First-principles data

r2SCAN with HSE06 band edges predicts that Al_Hf in Hf₂ON₂ (P1, triclinic) (1a site at (0.3, 0.04, 0.75)) (remark: further charges may be stable) has an ε(0/-) − Ev of 0.44 eV and an Ec − ε(0/-) of 2.72 eV.
r2SCAN+rVV10 with HSE06 band edges predicts that Al_Mg in ordered Mg₀.₂Cd₀.₈S (I4̄, tetragonal) has an ε(+/0) − Ev of 2.54 eV and an Ec − ε(+/0) of 0.04 eV.
r2SCAN with HSE06 band edges gives vanadium on the Li site in Li₈N₂Te (I4₁md, tetragonal) (crystallographic site 8b, atomic coordinates (0, 0.15, 0.18)) an ε(+/0) − Ev of 2.75 eV, an Ec − ε(+/0) of 0.64 eV, an ε(0/-) − Ev of 3.23 eV and an Ec − ε(0/-) of 0.16 eV.
DFT-HSE06 gives Nd_Y in Y₂OS₂ (P2₁/c, monoclinic) (4e Wyckoff site, (x, y, z) = (0.36, 0.55, 0.25)) (remark: 4f levels left out) an ε(0/-) − Ev of 3.44 eV and an Ec − ε(0/-) of 0.14 eV.
r2SCAN with HSE06 band edges gives O_As in ordered Ga₀.₈₇₅Al₀.₁₂₅As (F4̄3m, cubic) (16e Wyckoff site, (x, y, z) = (0.38, 0.38, 0.38)) an ε(+/0) − Ev of 0.66 eV, an Ec − ε(+/0) of 0.80 eV, an ε(0/-) − Ev of 0.82 eV and an Ec − ε(0/-) of 0.64 eV.
DFT-HSE06 predicts that Al_Be in BeGeP₂ (I4̄2d, tetragonal) (remark: further charges may be stable) has an ε(+/0) − Ev of 1.57 eV and an Ec − ε(+/0) of 0.05 eV.
DFT-HSE06 gives Si_N in Al₅C₃N (P6₃mc, hexagonal) (remark: further charges may be stable) an ε(0/-) − Ev of 0.33 eV and an Ec − ε(0/-) of 1.30 eV.
PBE0 gives an Y_Hf-Ta_Hf pair in monoclinic hafnium oxide an ε(+/0) − Ev of 0.67 eV, an ε(0/-) − Ev of 5.17 eV and an ε(-/2-) − Ev of 5.79 eV.
PBE0 gives P_Si in hafnium silicate (I4₁/amd, tetragonal) an ε(+/-) − Ev of 6.12 eV.
DFT-HSE06 predicts that Eu_Si in amorphous SiN₁.₃₃₃ (average over sites) (remark: this method failed its lab check in oxides; a learned potential made the glass) has an ε(0/-) − Ev of 0.79 eV, an Ec − ε(0/-) of 3.42 eV, an ε(-/2-) − Ev of 2.98 eV and an Ec − ε(-/2-) of 1.23 eV.
DFT-HSE06 gives V_Sr in strontium orthogermanate (Fddd, orthorhombic) an ε(0/-) − Ev of 1.28 eV, an Ec − ε(0/-) of 3.96 eV, an ε(-/2-) − Ev of 1.60 eV and an Ec − ε(-/2-) of 3.63 eV.
DFT-r2SCAN gives a Zn_Al-Ge_Al pair in wurtzite aluminum nitride an ε(+/0) − Ev of 0.06 eV and an ε(0/2-) − Ev of 4.59 eV.
DFT-HSE06 gives O on Se's site in Sn2P2Se6 (P21/c) (site 4e at 0.1 0.19 0.94) an ε(0/2-) − Ev of 1.55 eV and an Ec − ε(0/2-) of 0.16 eV.
DD-RSH-CAM predicts that F_Se in zinc-blende ZnSe has an ε(+/-) − Ev of 2.50 eV and an Ec − ε(+/-) of 0.55 eV.
r2SCAN+rVV10 with HSE06 band edges gives Te_Cd in wurtzite cadmium telluride an ε(2+/+) − Ev of 0.10 eV, an Ec − ε(2+/+) of 1.51 eV, an ε(+/0) − Ev of 0.41 eV, an Ec − ε(+/0) of 1.20 eV, an ε(0/-) − Ev of 1.37 eV and an Ec − ε(0/-) of 0.25 eV.
r2SCAN with HSE06 band edges gives Co on Sn's site in BaSn2O3 (C2/c) (remark: further charges may be stable) an ε(0/-) − Ev of 1.43 eV and an Ec − ε(0/-) of 0.29 eV.
DFT-HSE06 predicts that a Mg_B-B_N pair in h-boron nitride (P6₃/mmc, hexagonal) (remark: B_N–Mg_B(+3) may not be converged) has an ε(3+/2+) − Ev of 1.37 eV and an Ec − ε(3+/2+) of 4.18 eV.
r2SCAN with HSE06 band edges gives V_Ga in hexagonal InGaO₃ an ε(3+/2+) − Ev of 0.76 eV, an Ec − ε(3+/2+) of 2.52 eV, an ε(2+/+) − Ev of 0.78 eV, an Ec − ε(2+/+) of 2.50 eV, an ε(+/0) − Ev of 1.60 eV and an Ec − ε(+/0) of 1.68 eV.
r2SCAN with HSE06 band edges predicts that Cl_O in K₄(H₂P₂O₇)₂·H₂O (C2/c, monoclinic) (4e Wyckoff site, (x, y, z) = (0, 0.5, 0.25)) has an ε(+/-) − Ev of 4.15 eV and an Ec − ε(+/-) of 2.97 eV.
DFT-r2SCAN gives a Nᵢ-Sb_Si pair in diamond cubic silicon (Fd3̄m, cubic) an ε(2+/+) − Ev of -0.08 eV and an ε(+/0) − Ev of 0.17 eV.
r2SCAN+rVV10 with HSE06 band edges predicts that Se_Br in SrThBr₆ (Pmma, orthorhombic) (on the 4i (0.07, 0, 0.86) site) has an ε(2+/+) − Ev of 0.03 eV, an Ec − ε(2+/+) of 3.78 eV, an ε(+/0) − Ev of 1.19 eV, an Ec − ε(+/0) of 2.62 eV, an ε(0/-) − Ev of 1.52 eV and an Ec − ε(0/-) of 2.29 eV.
DFT-HSE06 predicts that S on O's site in β-TeO2 (Pbca) (site 8c at 0.21 0.08 0.67) (remark: further charges may be stable) has an ε(4+/2+) − Ev of 0.90 eV, an Ec − ε(4+/2+) of 2.40 eV, an ε(2+/0) − Ev of 0.90 eV and an Ec − ε(2+/0) of 2.39 eV.
DFT-HSE06 gives Si on B's site in NdB3O6 (C2/c) (site 8f at 0.23 0.43 0.08) (remark: 4f levels left out) an ε(+/-) − Ev of 4.72 eV and an Ec − ε(+/-) of 2.66 eV.
r2SCAN with HSE06 band edges gives La_Ca in CaZn₂As₂ (P3̄m1, trigonal) an ε(+/0) − Ev of 1.27 eV and an Ec − ε(+/0) of 0.01 eV.
DFT-r2SCAN gives Ca_Hf in amorphous Al₂HfO₅ (average over sites) (remark: the same calculation in HSE06 failed its lab check; a learned potential made the glass) an ε(0/-) − Ev of 0.75 eV, an ε(-/2-) − Ev of 0.70 eV and an ε(0/2-) − Ev of 0.73 eV.
DFT-HSE06 gives interstitial H in NdEr3S6 (P21/m) (remark: 4f levels left out) an ε(+/-) − Ev of 1.42 eV and an Ec − ε(+/-) of 0.38 eV.
PBE0 predicts that a V_O-B_Si pair in sinoite (disilicon dinitride oxide) has an ε(+/0) − Ev of 3.21 eV and an ε(0/-) − Ev of 4.30 eV.
DD-RSH-CAM gives V_S in olivine-type calcium thiosilicate (on the 8d position, fractional coordinates 0.17, 0.54, 0.27) (remark: further charges may be stable) an ε(2+/+) − Ev of 2.19 eV, an Ec − ε(2+/+) of 3.09 eV, an ε(+/0) − Ev of 2.51 eV and an Ec − ε(+/0) of 2.77 eV.
DD-RSH-CAM gives Hᵢ in Li₂Mg₂(SO₄)₃ (Pbcn, orthorhombic) an ε(+/-) − Ev of 6.82 eV and an Ec − ε(+/-) of 4.23 eV.
r2SCAN with HSE06 band edges gives Eu on La's site in RbLaW2O8 (C2/m) an ε(0/-) − Ev of 3.18 eV and an Ec − ε(0/-) of 2.02 eV.
r2SCAN+rVV10 with HSE06 band edges gives V_I in alpha-beryllium iodide an ε(+/0) − Ev of 2.41 eV, an Ec − ε(+/0) of 2.37 eV, an ε(0/-) − Ev of 3.37 eV and an Ec − ε(0/-) of 1.41 eV.
r2SCAN+rVV10 with HSE06 band edges predicts that Seᵢ in ordered Cd₀.₅Zn₀.₅Se (I4̄2d, tetragonal) has an ε(2+/+) − Ev of 0.15 eV, an Ec − ε(2+/+) of 1.75 eV, an ε(+/0) − Ev of 0.37 eV and an Ec − ε(+/0) of 1.53 eV.